{"compound": "strontium lead titanium oxide SrPbTi2O6", "space_group": "P4/mmm", "method": "MACE-MPA-0+D3(BJ) (machine-learned potential)", "unit-cell volume [Å³]": 121.6, "number of atoms in the cell": 10}
{"compound": "Mn3CoSi4", "space_group": "R3", "method": "DFT-r2SCAN", "cell volume (hexagonal axes, 24 atoms) [Å³]": 275.8}
{"compound": "Al4B6O15", "space_group": "R3", "method": "r2SCAN+rVV10", "cell volume (hexagonal axes) [Å³]": 725.2, "number of formula units Z": 3}
{"compound": "InAlBi2 intermetallic", "space_group": "I-42d", "method": "DFT-HSE06", "unit cell volume [Å³]": 560.2, "number of formula units Z": 4}